First-principles data

r2SCAN+rVV10 run on tetragonal HgCdTe2(100) [zincblende (110)] on tetragonal InGaAs2(112) [zincblende (110)] finished: ideal work of separation (W_sep) = 0.490 J/m^2, shortest nearest-neighbour distance across the interface = 2.51 Å, interface dipole = 0.104 eV
r2SCAN+rVV10 run on hexagonal Ho(10-11) on cubic ScAuSn(110) (remark: this method failed a lab check: work of separation) finished: ideal work of separation (W_sep) = 2.58 J/m^2
r2SCAN+rVV10 run on tetragonal Sn(110) on hexagonal CaTa4O11(10-12) (remark: this method failed a lab check: work of separation) finished: ideal work of separation (W_sep) = 0.62 J/m^2
r2SCAN+rVV10 run on Pd(111) on an Y2Si2O7(110) substrate (remark: this method failed a lab check: a work of adhesion's change between two substrates) finished: separation work = 1.09 J/m^2, adhesion energy Wad (capped at twice the metal's surface energy) = 1.09 J/m^2, wetting angle θ = 115 degrees
r2SCAN+rVV10 run on rhombohedral CaCN2(01-12) on tetragonal Zr3GeO8(001) finished: ideal work of separation (W_sep) = 1.09 J/m^2, shortest nearest-neighbour distance across the interface = 2.24 Å, interface dipole = -1.14 eV
r2SCAN+rVV10 run on orthorhombic Ag2SO4(001) on hexagonal InN(10-10) finished: ideal work of separation (W_sep) = 1.40 J/m^2, shortest nearest-neighbour distance across the interface = 2.13 Å, interface dipole = 0.91 eV
r2SCAN+rVV10 run on tetragonal CuGaSe2(101) on tetragonal ZnSnP2(101), coincidence cell 2 finished: ideal work of adhesion = 1.17 J/m^2, smallest atom-to-atom distance between the two slabs = 2.17 Å, interface dipole = 0.04 eV
r2SCAN+rVV10 run on trigonal SrMg2N2(0001) on monoclinic As2Te3(001) finished: ideal work of separation (W_sep) = 0.521 J/m^2, shortest nearest-neighbour distance across the interface = 2.66 Å, interface dipole = -0.975 eV
r2SCAN+rVV10 run on cubic NdSe(100) on orthorhombic PtSi(100) finished: ideal work of separation (W_sep) = 2.14 J/m^2, shortest nearest-neighbour distance across the interface = 2.77 Å, interfacial contact potential = -2.72 eV
r2SCAN+rVV10 run on cubic KMgF3(100) on rhombohedral YOF(01-12), coincidence cell 2 finished: ideal work of separation (W_sep) = 0.688 J/m^2, shortest nearest-neighbour distance across the interface = 2.05 Å, interface dipole = 0.0199 eV
r2SCAN+rVV10 run on cubic NaBr(100) on hexagonal LiO(10-12) finished: ideal work of separation (W_sep) = 0.532 J/m^2, shortest nearest-neighbour distance across the interface = 2.23 Å, interface dipole = -0.339 eV
r2SCAN+rVV10 run on tetragonal GeO2(100) on cubic PbS(100) finished: ideal work of separation (W_sep) = 0.40 J/m^2, shortest nearest-neighbour distance across the interface = 2.96 Å, interface dipole = 1.43 eV